rhombohedral Ge$_{4}$As$_{2}$Te$_{7}$(0001) on top of cubic ZrO$_{2}$(111) was studied in r2SCAN+rVV10, where its work of separation equals 0.32 J m-2 and its d$_{min}$ (film–substrate) equals 3.23 Å.
P63/mmc Lu(10-10) on P63/mmc YCuO2(10-10) was studied in r2SCAN+rVV10 (remark: this method failed a lab check: work of separation), where its work of separation equals 2.73 J m-2.
Within r2SCAN+rVV10, perovskite YScO$_{3}$(001) on top of sulvanite-type Cu$_{3}$VSe$_{4}$(110), fit 2 is found to have a work of separation of 0.993 J m-2, a d$_{min}$ (film–substrate) of 1.88 Å and a dipole-induced potential shift at the interface of 0.0195 eV.
the interface between Pd(111) and Y$_{2}$SiO$_{5}$(001) (X2 oxyorthosilicate type) was studied in r2SCAN+rVV10 (remark: this method failed a lab check: a work of adhesion's change between two substrates), where its work of separation equals 1.15 J m-2, its W$_{adh}$ (upper limit 2 × metal surface energy) equals 1.15 J m-2 and its wetting angle equals 113 °.
Fm-3m CaF2(111) on Fm-3m Rb2PtCl6(111) was studied in r2SCAN+rVV10, where its work of separation equals 0.359 J m-2, its d$_{min}$ (film–substrate) equals 2.61 Å and its dipole-induced potential shift at the interface equals 0.443 eV.
Within r2SCAN+rVV10, orthorhombic Sb$_{2}$Se$_{3}$(101) on top of anti-bixbyite Mg$_{3}$P$_{2}$(110) is found to have a work of separation of 0.58 J m-2, a d$_{min}$ (film–substrate) of 2.28 Å and a dipole-induced potential shift at the interface of 0.65 eV.
Within r2SCAN+rVV10, P4/mmm TiAl(101) on Ia-3 Gd2O3(110) (remark: this method failed a lab check: work of separation) is found to have a work of separation of 1.39 J m-2.
Within r2SCAN+rVV10, fcc Al(111) on top of cubic ScAl$_{3}$(111) is found to have a work of separation of 1.99 J m-2, a d$_{min}$ (film–substrate) of 2.65 Å and a contact potential difference of -0.332 eV.
TiSi$_{2}$(001) (Cmcm) on top of tetragonal Zr$_{2}$Si(101) was studied in r2SCAN+rVV10, where its work of separation equals 2.99 J m-2, its d$_{min}$ (film–substrate) equals 2.41 Å and its contact potential difference equals 1.20 eV.
Within r2SCAN+rVV10, the interface between K(110) and Mo-terminated Mo$_{2}$B(001) (CuAl2 type) is found to have a work of separation of 1.12 J m-2, a W$_{adh}$ (upper limit 2 × metal surface energy) of 0.26 J m-2, a wetting angle of 0 ° and a metal–substrate distance of 3.15 Å.
Within r2SCAN+rVV10, tetragonal CuAl$_{2}$(110) on top of trigonal GaAsO$_{4}$(0001) (remark: this method failed a lab check: work of separation) is found to have a work of separation of 2.10 J m-2.
hexagonal VB$_{2}$(10$\bar{1}$1) on top of AlB2-type YSi$_{2}$(10$\bar{1}$1) was studied in r2SCAN+rVV10, where its work of separation equals 2.10 J m-2, its d$_{min}$ (film–substrate) equals 2.08 Å and its contact potential difference equals 0.56 eV.
hexagonal ZrNi$_{3}$(0001) on top of TiO$_{2}$(101) (P4$_{2}$/mnm) was studied in r2SCAN+rVV10 (remark: this method failed a lab check: work of separation), where its work of separation equals 2.12 J m-2.
Within r2SCAN+rVV10, the interface between Co(0001) and Sn-terminated CaSnO$_{3}$(010) (orthorhombic perovskite type) (remark: this method failed a lab check: a work of adhesion's change between two substrates) is found to have a work of separation of 2.05 J m-2, a W$_{adh}$ (upper limit 2 × metal surface energy) of 2.05 J m-2 and a wetting angle of 101 °.
cubic Fe(111) on top of trigonal HfTe$_{2}$(0001) was studied in r2SCAN+rVV10, where its work of separation equals 1.93 J m-2, its d$_{min}$ (film–substrate) equals 2.55 Å and its contact potential difference equals -1.01 eV.
cubic CdTe(110) on top of monoclinic HfSe$_{3}$(001) was studied in r2SCAN+rVV10, where its work of separation equals 0.21 J m-2, its d$_{min}$ (film–substrate) equals 3.80 Å and its dipole-induced potential shift at the interface equals 0.09 eV.
Within r2SCAN+rVV10, orthorhombic Cu$_{3}$Sn(100) on top of trigonal CaCd$_{2}$Sb$_{2}$(0001) (remark: this method failed a lab check: work of separation) is found to have a work of separation of 0.97 J m-2.
Within r2SCAN+rVV10, orthorhombic PbZrO$_{3}$(001) on top of sulvanite-type Cu$_{3}$TaTe$_{4}$(100) is found to have a work of separation of 0.847 J m-2, a d$_{min}$ (film–substrate) of 1.86 Å and a dipole-induced potential shift at the interface of 0.146 eV.
Within r2SCAN+rVV10, fcc Au(100) on top of L10 MnPt(001) is found to have a work of separation of 3.86 J m-2, a d$_{min}$ (film–substrate) of 2.76 Å and a contact potential difference of 0.66 eV.
rhombohedral Ni$_{3}$C(01$\bar{1}$2) on top of fcc Au(111), fit 2 was studied in r2SCAN+rVV10, where its work of separation equals 3.11 J m-2, its d$_{min}$ (film–substrate) equals 2.45 Å and its contact potential difference equals -0.371 eV.
tetragonal CuGaS$_{2}$(101) on top of trigonal SnS$_{2}$(0001) was studied in r2SCAN+rVV10, where its work of separation equals 0.29 J m-2, its d$_{min}$ (film–substrate) equals 2.22 Å and its dipole-induced potential shift at the interface equals 0.01 eV.
P21/c La2SiO5(10-1) on Fd-3m Gd2Ti2O7(110) was studied in r2SCAN+rVV10, where its work of separation equals 1.20 J m-2, its d$_{min}$ (film–substrate) equals 1.94 Å and its dipole-induced potential shift at the interface equals -0.330 eV.
Within r2SCAN+rVV10, hexagonal MoTe$_{2}$(0001) on top of hexagonal InN(0001)A is found to have a work of separation of 0.88 J m-2 and a d$_{min}$ (film–substrate) of 1.99 Å.
Within r2SCAN+rVV10, P63/mmc PtSn(10-11) on F-43m SiC(110) (remark: this method failed a lab check: work of separation) is found to have a work of separation of 2.48 J m-2.
cubic LaS(100) on top of perovskite Ti$_{3}$AlC(100) was studied in r2SCAN+rVV10, where its work of separation equals 1.95 J m-2, its d$_{min}$ (film–substrate) equals 2.56 Å and its contact potential difference equals -1.72 eV.
Fm-3m CeO2(111) on Pmn21 Cu2HgSiSe4(010) was studied in r2SCAN+rVV10, where its work of separation equals 0.725 J m-2, its d$_{min}$ (film–substrate) equals 1.93 Å and its dipole-induced potential shift at the interface equals -0.343 eV.
rhombohedral BaNiF$_{6}$(11$\bar{2}$0) on top of monoclinic SrSiO$_{3}$(10$\bar{1}$) was studied in r2SCAN+rVV10, where its work of separation equals 0.622 J m-2, its d$_{min}$ (film–substrate) equals 2.49 Å and its dipole-induced potential shift at the interface equals 0.260 eV.
cubic SnTe(100) on top of rock-salt NaI(100) was studied in r2SCAN+rVV10, where its work of separation equals 0.392 J m-2, its d$_{min}$ (film–substrate) equals 3.27 Å and its dipole-induced potential shift at the interface equals 0.382 eV.
Within r2SCAN+rVV10, P-3m1 Ta2C(0001) on P4/mmm FePd(100), fit 3 is found to have a work of separation of 4.47 J m-2, a d$_{min}$ (film–substrate) of 2.54 Å and a contact potential difference of 1.12 eV.
Within r2SCAN+rVV10, cubic Y$_{3}$Al$_{5}$O$_{12}$(100) on top of antiperovskite K$_{3}$OI(100) is found to have a work of separation of 1.71 J m-2, a d$_{min}$ (film–substrate) of 1.71 Å and a dipole-induced potential shift at the interface of 1.90 eV.
Within r2SCAN+rVV10, Im-3m Na(100) on Fm-3m TaC(100) is found to have a work of separation of 0.809 J m-2, a d$_{min}$ (film–substrate) of 2.46 Å and a contact potential difference of -1.02 eV.
tetragonal ThOSe(001) on top of trigonal BaMg$_{2}$Sb$_{2}$(0001) was studied in r2SCAN+rVV10, where its work of separation equals 0.57 J m-2, its d$_{min}$ (film–substrate) equals 2.65 Å and its dipole-induced potential shift at the interface equals 0.60 eV.